Within r2SCAN, amorphous Co44P25Fe16Ta15 (remark: a learned potential made the glass; this method failed its lab check) is found to have a lattice component of the thermal conductivity at 300 K of 0.63 W/(m K).